compound	symmetry	functional	result
Mg1 N3 Sr1 V1	P2<sub>1</sub>/c	DFT (r2SCAN)	unit-cell volume 342.5 Å³; number of formula units Z 4; volume per atom 14.27 Å³
As6 Ca5 Sn2	Pbam	r2SCAN+rVV10	unit-cell volume (26 atoms) 663.0 Å³; volume per atom 25.50 Å³
Cs2 S4 Sr1 Zn2	C2/m	DFT (r2SCAN)	unit-cell volume (18 atoms) 507.2 Å³
Ba3Zr2O7	I4/mmm	SevenNet-l3i5 (machine-learned potential)	unit-cell volume 400.0 Å³; number of atoms in the cell 24; volume per atom 16.67 Å³
Br3 K1	P-1	r2SCAN+SOC	unit-cell volume 306.3 Å³; number of formula units Z 2
alpha-Zr	P6<sub>3</sub>/mmc	WC	unit-cell volume 45.07 Å³; number of atoms in the cell 2
Ge2 P6 Sr5	Pbam	r2SCAN+rVV10	unit-cell volume 657.5 Å³; number of formula units Z 2
Cu1 F1 Pb1 Se1	P4/nmm	PET-MAD-S 1.6 (machine-learned potential)	unit-cell volume 147.8 Å³; number of formula units Z 2; volume per atom 18.47 Å³
Cs2GeBr4	I4/mmm	DFT (r2SCAN)	unit-cell volume 549.2 Å³; number of atoms in the cell 14; volume per atom 39.23 Å³
HfPtSe4	C2/m	vdW-DF-cx	unit-cell volume 276.3 Å³; number of atoms in the cell 12
Co2 In1 Sc1	Fm-3m	SevenNet-l3i5 (machine-learned potential)	unit-cell volume 240.6 Å³; number of formula units Z 4
orthorhombic CaNbO<sub>3</sub>	-	hybrid DFT (HSE06)	unit-cell volume (20 atoms) 244.4 Å³
D022 NbAl<sub>3</sub>	I4/mmm	r2SCANh	unit-cell volume (Z = 2) 125.4 Å³
Si2 Ta3	P4/mbm	DFT (r2SCAN)	unit-cell volume (10 atoms) 156.0 Å³
fluorite-type ScH<sub>2</sub>	-	DFT (r2SCAN)	unit-cell volume 108.0 Å³; number of formula units Z 4
B1 LaSe	-	DFT (PBEsol)	unit-cell volume (Z = 4) 222.2 Å³
celestine (SrSO<sub>4</sub>)	Pnma	r2SCAN+D4	unit-cell volume (Z = 4) 304.3 Å³
Bi2Sb2Se3Te3	P2/m	rVV10	unit-cell volume 321.2 Å³; number of formula units Z 1
Cd2 Se1 Te2 Zn1	Cmc2<sub>1</sub>	r2SCAN+rVV10	unit-cell volume 722.9 Å³; number of formula units Z 4; volume per atom 30.12 Å³
Au1 B1 P2	P4<sub>2</sub>/ncm	DFT (r2SCAN)	unit-cell volume (16 atoms) 268.6 Å³
Zr6AgIn	I-4m2	DFT (r2SCAN)	unit-cell volume 348.5 Å³; number of atoms in the cell 16
Ba4 Ge3 In2 Mg2 Si1	Fmm2	PET-MAD-S 1.6 (machine-learned potential)	unit-cell volume (48 atoms) 1493 Å³
Se1 Te1 Zn2	P3m1	DFT (PBEsol)	unit-cell volume (4 atoms) 100.6 Å³
C2 Ge1 Si2 Sn1	Imm2	DFT (PBEsol)	unit-cell volume (12 atoms) 179.4 Å³
ScNbO4	P-4m2	DFT (PBE)	unit-cell volume (Z = 1) 65.09 Å³
Bi1 Pd1	P6<sub>3</sub>/mmc	DFT (LDA)	unit-cell volume 85.77 Å³; number of formula units Z 2
Li1 O4 Si1 Y1	Pnma	hybrid DFT (HSE06)	unit-cell volume 335.4 Å³; number of atoms in the cell 28
As2 Bi1 Mg6 Sb1	Aem2	SevenNet-l3i5 (machine-learned potential)	unit-cell volume (40 atoms) 1097 Å³
K3MnCr2Se6	C2/m	DFT (r2SCAN)	unit-cell volume 572.4 Å³; number of formula units Z 2
Sr3FeO4Cl	P4/nmm	DFT (r2SCAN)	unit-cell volume 293.6 Å³; number of atoms in the cell 18; volume per atom 16.31 Å³
YAuAgAl	F-43m	revTPSS	unit-cell volume 307.0 Å³; number of atoms in the cell 16
Ni1 O6 Rh1 Sr2	P2<sub>1</sub>/c	r2SCAN+U	unit-cell volume (Z = 2) 240.4 Å³